DFT results

At the r2SCAN+rVV10 level, triclinic C26H16F8P2 (space group P-1) shows an energy above hull (E_hull) of 321 meV per atom, an E_coh of 5.15 eV per atom and a density ρ of 1.67 g/cm3.
At the r2SCAN level, monoclinic Li3Y(BO3)2 (space group P2_1/c) shows an energy above hull (E_hull) of 0.0 meV per atom, an E_coh of 6.01 eV per atom and a density ρ of 3.08 g/cm3.